Calculated properties

## Ca2(CN2)I2 (C2/m)
r²SCAN+rVV10 results
remark: without LO-TO splitting
highest phonon wavenumber at q = 0 (without LO–TO splitting): 2047 cm⁻¹

## orthorhombic radium thorium titanium oxide Ra2ThTiO6 (Amm2)
r²SCANh results
net magnetization: 0.00 μB per atom

## cubic cesium lutetium bromide Cs3LuBr6 (Fm-3m)
MS2 results
remark: doubtful: it includes the strain energy of another functional's geometry
ΔH_f: -1.98 eV per atom

## monoclinic Br2IRb (C2/m)
r²SCAN+rVV10 results
density: 4.03 g/cm³
energy relative to the most stable decomposition products: 49 meV/atom
cohesion energy: 2.35 eV per atom
experiment: Br2IRb (orthorhombic, Pnma): density = 3.84 g/cm³

## tetragonal UCo2Ga2 intermetallic (I4/mmm)
r2SCAN results
theoretical E_g: 0.00 eV

## Ca2Al2(B2O5)(BO3)2 (P-1)
DD-r²SCANH results
excess of the smallest direct bandgap over the fundamental bandgap at the DD-r2SCANH level: 0.05 eV

## orthorhombic PaIr intermetallic (Cmcm)
r2SCAN results
net magnetization: 0.00 μB per atom

## monoclinic magnesium phosphide MgP4 (P21/c), gap: HSE06, wavelength: 589, thickness: 500
r²SCAN with independent particles and HSE06's gap, where absorption reaches 1 per μm results
remark: by direct transitions alone, 0.64 eV above the indirect gap
photon energy at which the absorption coefficient reaches 1 μm⁻¹: 1.92 eV